Calculated properties

[r²SCAN, with independent particles] Hf4BN3 (Pm-3m): film extinction coefficient at 365 nm = 1.41, film n at 365 nm = 2.06
[hybrid DFT (HSE06)] Al3As2N (I-4m2), at 12 GPa: calculated electronic band gap = 1.35 eV
[DFT (r2SCAN)] C3Ge3Hf2V4 (C2/c): worst-axis ρ_0λ = 36.1 ×10⁻¹⁶ Ω m²
[r²SCAN+rVV10] ZrC2N4 (C2/c): heat of formation = -0.63 eV atom⁻¹
[DFT (r2SCAN)] MgPt2In (P4/mmm): small-sphere absorption in water over the 400–700 nm range = 18 μm²/μm³, small-sphere absorption in water over the 700–1350 nm range = 5.9 μm²/μm³
[DFT (r2SCAN)] As5Ca3Rh6 (Pmmn): ω_p = 2.53 eV, root-mean-square Fermi velocity = 2.82 ×10⁵ m/s, resistivity–mean free path product (ρλ) = 24.5 ×10⁻¹⁶ Ω m², ħω_p,min = 1.70 eV, largest principal plasma frequency = 3.01 eV, resistivity–mean free path product along the best axis = 17.7 ×10⁻¹⁶ Ω m²
[r²SCAN+rVV10] trigonal Co2AlSi2(0001)/tetragonal CdSiAs2(110) interface: shortest interfacial contact distance = 2.27 Å, interface dipole = 0.65 eV
[DFT (r2SCAN)] Ca5CuMg (P4/mmm): ω_p = 2.99 eV, root-mean-square Fermi velocity = 3.28 ×10⁵ m/s, resistivity–mean free path product (ρλ) = 20.9 ×10⁻¹⁶ Ω m², ħω_p,min = 2.47 eV, largest principal plasma frequency = 3.22 eV, resistivity–mean free path product along the best axis = 19.4 ×10⁻¹⁶ Ω m²
[r²SCAN+U] FrLiMoO4 (F-43m): mean Bader atomic volume of francium = 42.2 Å³, mean Bader atomic volume of lithium = 2.9 Å³, mean Bader atomic volume of molybdenum = 11.5 Å³, mean Bader atomic volume of oxygen = 19.8 Å³
[optPBE-vdW] MgPtSc (I4mm): ρ_0λ averaged over transport directions = 19.73 10⁻¹⁶ Ω m², in-plane ρ_0 × λ (⊥ c) = 16.61 10⁻¹⁶ Ω m², ρλ along the c-axis = 31.61 10⁻¹⁶ Ω m², Poisson's ratio from the Hill-averaged bulk and shear moduli = 0.316, polycrystalline P-wave velocity = 4.067 km/s, transverse elastic wave velocity in the polycrystal = 2.111 km/s
[r²SCAN+rVV10] As4Ba2CaIn2 (C2/m), at 600 K: a-axis phonon thermal conductivity κ_ph = 0.68 W/m-K, b-axis lattice thermal conductivity = 1.1 W/m-K, LTC along the c-axis = 0.67 W/m-K
[DFT (r2SCAN)] Pb2SeTe3Zn2 (P-4m2) (remark: doubtful: the gap is so narrow that the bands may be inverted): CBM effective mass = 0.88 m0
[DFT (r2SCAN)] BiNa7O6 (C2/m): energy above the convex hull = 15 meV/atom, energy of cohesion = 3.38 eV atom⁻¹, calculated density = 4.02 g/cm^3, heat of formation with spin-orbit effects included = -1.429 eV atom⁻¹
[r²SCAN+U+rVV10] BrCl2ITi2 (Pmn21): volume = 28.1 Å^3/atom
[PBE+D3] luberoite (Pt5Se4): heat of formation = -0.29 eV atom⁻¹ [experiment: formation enthalpy -242.7 kJ/mol, or -0.2795 eV/atom (monoclinic, 298 K)]
[Boltzmann equation in the hybrid HSE06] Al2As5CuSi2 (P1), temperature: 300: HSE06 lattice thermal conductivity κ_lat at 300 K, averaged over x, y and z = 22.0 W/m-K, smallest eigenvalue of κ_lat (HSE06, phonon BTE, T = 300 K) = 21.32 W/m-K, max/min LTC anisotropy at 300 K (DFT-HSE06 + BTE) = 1.06, average phonon linewidth-to-frequency ratio at 300 K from the Boltzmann transport equation with HSE06 = 0.52 %, coherence fraction κ_C/κ_L at 300 K (HSE06, BTE) = 0.39 %
[EAM (force field)] Au3Cu7 (C2/m): volume = 13.2 Å^3/atom
[DFT (r2SCAN)] YCuAuSi2 (I-4m2): free-carrier plasma energy without interband screening = 4.67 eV, smallest eigenvalue of the unscreened plasma frequency tensor = 4.35 eV, lowest volume plasmon energy E_p = 16.18 eV, threshold photon energy ħω_ib for interband absorption = 0.49 eV, solar absorptance α_s (opaque) = 46 %, VLT (10 nm film) = 30 %
[r²SCAN shifted to the HSE06 gap] BeCl4Li2 (Pnma): refractive index n_a at 589 nm = 1.71, b-axis refractive index at 589 nm = 1.71, real part of the refractive index for E ∥ c at 589 nm = 1.72
[r²SCAN+rVV10] Br4I2K2Ti (C2/m): conduction-band density-of-states effective mass = 6.8 m0, effective density of states at the conduction band edge at 300 K = 4.5e+20 cm⁻³, energy of the next conduction band above the lowest one = 0.00 eV, hole effective mass = 1.9 m0, valence-band density-of-states effective mass = 4.7 m0, N_v at 300 K = 2.5e+20 cm⁻³
[DFT (r2SCAN)] Au4Ca2CuSi3 (P-4m2): D(E_F) with spin-orbit interaction = 0.30 per eV per atom
[r²SCAN+rVV10] BiSe6Sm2Tl3 (C2/m) (remark: 4f levels left out): energy above the convex hull = 3 meV/atom, calculated density = 7.47 g/cm^3, heat of formation with spin-orbit effects included = -1.179 eV atom⁻¹
[r²SCAN shifted to the HSE06 gap] Ac3Cu2O9Rh (C2/m): n_∞ = 3.61, ε_inf = 13.0, refractive index at 589 nm = 2.82, zero-frequency electronic birefringence Δn(0) = 0.641, Δn at 589 nm = 1.434, lowest photon energy with direct absorption coefficient α_dir ≥ 1 μm⁻¹ = 1.22 eV
[r²SCAN+rVV10] Cu2CdSiTe2S2 (C2): calculated density = 5.32 g/cm^3, energy relative to competing phases = 52 meV/atom, energy of cohesion = 3.58 eV atom⁻¹
[r²SCAN+rVV10] Rb2K2P3 (Cmcm): energy above the convex hull = 7 meV/atom, energy of cohesion = 2.53 eV atom⁻¹, calculated density = 2.58 g/cm^3
[r²SCAN with HSE06 band edges] Mg3Cu on an a-ZrO2 substrate (remark: a learned potential made the glass; doubtful): Φ_Bp = 4.39 eV
[DFT (r2SCAN)] Co3Nb2Zn (P63/mmc): avg. spin mag. moment per Co (own + induced) = 2.15 Bohr magnetons
[TASK] HfMo2S8 (P-3m1): CBM effective mass = 0.70 m0
[r²SCAN+rVV10] NH4CdPO4·H2O (Pnma): phosphorus 3p occupation number per atom = 1.1, occupied P 3p band centre relative to the VBM = -4.63 eV, oxygen 2p occupation number per atom = 5.1, occupied O 2p band centre relative to the VBM = -2.86 eV
[DFT (r2SCAN)] La2Ir3ZnGe4 (P-4m2): calculated density = 10.6 g/cm^3
[DFT (r2SCAN)] Al3Cr8Zn (P4/mmm): shear modulus = 110 GPa, Young's modulus E = 249 GPa, Poisson's ratio = 0.13, calculated density = 5.79 g/cm^3, bulk modulus = 111 GPa, universal anisotropic index = 0.40
[HSE06 with spin–orbit coupling] In0.25Ga0.75P/Al0.9375Ga0.0625As heterojunction on GaAs(001): conduction band offset ΔE_c (positive if lower in In0.25Ga0.75P) = -0.090 eV, valence band offset ΔE_v (positive if lower in Al0.9375Ga0.0625As) = 0.140 eV, calculated bandgap of In0.25Ga0.75P = 1.919 eV, calculated bandgap of Al0.9375Ga0.0625As = 1.968 eV